DFT results

Task: estimate the r2SCAN result for Mn₂Ge (I4/mmm).
Answer: real part of the dielectric function at 633 nm 0.18 and imaginary dielectric function ε2(633 nm) 23